First-principles data

Task: estimate the DFT (PBE) result for hexagonal ScNi₂Sn (space group No. 194).
Answer: mass density 7.21 g/cm³, formation energy with respect to competing phases 17 meV atom⁻¹, atomization energy per atom 4.73 eV per atom and DOS at the Fermi level 0.63 per eV per atom

Q: What does DFT (r2SCAN) give for rhombohedral BaHf(BO₃)₂ (space group No. 167) (remark: without LO-TO splitting)?
A: The maximum zone-center phonon frequency (no LO-TO splitting) is 1262 cm-1.

Task: estimate the hybrid DFT (HSE06) result for NbFeSb half-Heusler (at a pressure of 12 GPa).
Answer: computed direct band gap 2.148 eV

Task: estimate the revPBE result for tetragonal Sc₂PCl₃ (space group No. 123) (uniaxially strained by -1.5% along [110]).
Answer: computed electronic band gap 0.0 eV